Simulation summary

[r2SCAN+rVV10] triclinic C28H28Br2N4O10Zn (P-1): electron mass 9° off the [1−10] direction = 3.9 m0, electron mass 8° off the [110] direction = 17 m0, electron effective mass me* at 7° from the (001) normal = 49 m0
[r2SCAN+rVV10] Tl3UBr2Cl6 (C2/m): me*[010] = 7.8 m0, electron effective mass me* at 2° from the (001) normal = 12 m0, electron effective mass me* at 2° from a = 30 m0